Calculated properties

formula & space group & theory & result \\
\hline
CuBO₂ & I-42d, no. 122 & r2SCAN & root-mean-square displacement of Cu along one axis at 298 K 0.101 Å; root-mean-square displacement of B along one axis at 298 K 0.064 Å; root-mean-square displacement of O along one axis at 298 K 0.069 Å \\
Na₃Ca₃AlSb₄ & P6₃mc, no. 186 & r²SCAN+rVV10 & root-mean-square displacement of Na along one axis at 298 K 0.179 Å; root-mean-square displacement of Ca along one axis at 298 K 0.123 Å; root-mean-square displacement of Al along one axis at 298 K 0.108 Å; root-mean-square displacement of Sb along one axis at 298 K 0.113 Å \\
olivine-type NaTbGeO₄ & - & r2SCAN & root-mean-square displacement of Na along one axis at 298 K 0.110 Å; root-mean-square displacement of Tb along one axis at 298 K 0.070 Å; root-mean-square displacement of Ge along one axis at 298 K 0.071 Å; root-mean-square displacement of O along one axis at 298 K 0.090 Å \\
K2NiP2 & Cmcm & r2SCAN & root-mean-square displacement of K along one axis at 298 K 0.150 Å; root-mean-square displacement of Ni along one axis at 298 K 0.118 Å; root-mean-square displacement of P along one axis at 298 K 0.122 Å \\
arsenopyrite-type FeAsSe & - & r2SCAN & root-mean-square displacement of Fe along one axis at 298 K 0.054 Å; root-mean-square displacement of As along one axis at 298 K 0.061 Å; root-mean-square displacement of Se along one axis at 298 K 0.057 Å \\
GeNb₃S₆ & P6₃/mcm, no. 193 & r2SCAN & root-mean-square displacement of Ge along one axis at 298 K 0.154 Å; root-mean-square displacement of Nb along one axis at 298 K 0.066 Å; root-mean-square displacement of S along one axis at 298 K 0.076 Å \\
RbAuBr₄ & P2₁/c, no. 14 & r²SCAN+rVV10 & root-mean-square displacement of Rb along one axis at 298 K 0.194 Å; root-mean-square displacement of Au along one axis at 298 K 0.148 Å; root-mean-square displacement of Br along one axis at 298 K 0.183 Å \\
BiSe₂ & C2/m, no. 12 & r²SCAN+rVV10 & root-mean-square displacement of Bi along one axis at 298 K 0.127 Å; root-mean-square displacement of Se along one axis at 298 K 0.117 Å \\
CrWO₃ & P2₁/c, no. 14 & r²SCAN+U & root-mean-square displacement of Cr along one axis at 298 K 0.062 Å; root-mean-square displacement of W along one axis at 298 K 0.055 Å; root-mean-square displacement of O along one axis at 298 K 0.075 Å \\
SrHgO2 & R-3m & r2SCAN & root-mean-square displacement of Sr along one axis at 298 K 0.109 Å; root-mean-square displacement of Hg along one axis at 298 K 0.117 Å; root-mean-square displacement of O along one axis at 298 K 0.122 Å \\
BaS₂ & I4/mcm, no. 140 & r²SCAN+rVV10 & root-mean-square displacement of Ba along one axis at 298 K 0.106 Å; root-mean-square displacement of S along one axis at 298 K 0.117 Å \\
CuCdF₄ & I4/mcm, no. 140 & r2SCAN & root-mean-square displacement of Cu along one axis at 298 K 0.091 Å; root-mean-square displacement of Cd along one axis at 298 K 0.084 Å; root-mean-square displacement of F along one axis at 298 K 0.111 Å \\